Formula & Symmetry & System & Functional & Remark & Result \\
\hline
W3Ti & Cmcm, no. 63 & - & PBEsol+DMFT & - & largest long-lived d-shell local moment in the paramagnetic state 0.092 Bohr magnetons; maximum instantaneous local moment of a d shell 1.588 Bohr magnetons; quasiparticle mass enhancement 1.041 \\
Ti3Ba4O10 & Fmm2, no. 42 & CB electrons & r2SCAN+SOC & - & peak relaxation-time-normalized power factor at room temperature 8.8 ×10¹⁰ W/(m K² s); peak relaxation-time-normalized power factor at 600 K 18 ×10¹⁰ W/(m K² s); peak relaxation-time-normalized power factor at 900 K 37 ×10¹⁰ W/(m K² s) \\
BaPdSi & P213 & electrons & r2SCAN+SOC & The undoped crystal's own electrons and holes change the coefficient by 10 μV/K or more up to 10²¹ per cm³ at 300 K, up to 10²¹ at 600 K and up to 10²¹ at 900 K, and the second set's often at heavier doping and lower temperature too. Those values, of which some even have their sign reversed, hang on the overlap, and on giving electrons and holes the same relaxation time. HSE06 gives these bands no gap & Seebeck coefficient at 600 K and a carrier concentration of 1e+18 cm⁻³ 16 μV/K; Seebeck coefficient at 600 K and a carrier concentration of 1e+19 cm⁻³ 16 μV/K; Seebeck coefficient at 600 K and a carrier concentration of 1e+20 cm⁻³ 16 μV/K; Seebeck coefficient at 600 K and a carrier concentration of 1e+21 cm⁻³ 13 μV/K \\
Cu2BaGeSe4 & P3121, no. 152 & - & AMSET without the carriers' screening of phonons (r2SCAN's bands fitted to HSE06's, with spin-orbit coupling) & - & polar optical phonon (POP) fraction of intrinsic electron scattering at 600 K 92 %; ratio of the maximum n-type power factor along the best axis to the worst-axis power factor at the same carrier concentration (AMSET, 600 K) 1.3; peak n-type thermoelectric power factor S²σ at 600 K along the most favorable axis, from AMSET 10.4 μW/(cm K²); electrical conductivity at an electron concentration of 10¹⁹ cm⁻³ and 600 K (AMSET) 60 S/cm; electron mobility at n = 10¹⁹ cm⁻³ and 600 K (AMSET) 37 cm2/V·s \\
Fe2ScBC & Cmcm, no. 63 & - & r²SCAN & - & 3d-projected electron count per Sc site in the occupied bands 1.8; 3d-projected electron count per Fe site in the occupied bands 6.7; normalized first moment of the occupied Fe 3d projected density of states about E_F -2.89 eV; 2p-projected electron count per B site in the occupied bands 2.7; normalized first moment of the occupied B 2p projected density of states about E_F -3.68 eV; 2p-projected electron count per C site in the occupied bands 3.4 \\
La2SbO2 & I4/mmm, no. 139 & - & r²SCAN & - & formation energy from the elements -3.0 eV per atom \\
AuAg8 & I4/mmm, no. 139 & - & r2SCAN+rVV10 & - & magnetic moment per atom 0.0 Bohr magnetons per atom \\
Ba3CoSb2O9 & P63/mmc & at 600 K & r2SCAN+U & - & 3rd-order/2nd-order force ratio in percent for thermal displacements with classical statistics 22; Γ_4ph as a percentage of Γ_total for heat-carrying phonons 32; coherences' conductivity κ_C as a percentage of total lattice thermal conductivity 44 \\
DyY3N4 & Pm-3m & - & r²SCAN & - & energy spacing of the two uppermost valence bands 0.00 eV \\
Pt0.746Fe0.254 & Fm-3m, no. 225 & statistically disordered mixed crystal & r²SCAN & - & alloy formation energy relative to the end members -242.8 meV/atom; enthalpic interaction parameter -1.281 eV per shared site; net spin magnetic moment per atom 1.10 Bohr magnetons per atom; ρ_calc 18 g/cm3; departure of the cell volume from Vegard's law (positive if larger) 2.0 % \\
AlCuCo2 & P4/mmm, no. 123 & - & PBEsol+DMFT & - & largest long-lived d-shell local moment in the paramagnetic state 0.688 Bohr magnetons; maximum instantaneous local moment of a d shell 1.497 Bohr magnetons; quasiparticle mass enhancement 2.152 \\
TiPd2Te6 & C2/m, no. 12 & - & r2SCAN+rVV10 & - & 5p-projected electron count per Te site in the occupied bands 4.2; normalized first moment of the occupied Te 5p projected density of states about E_F -3.08 eV \\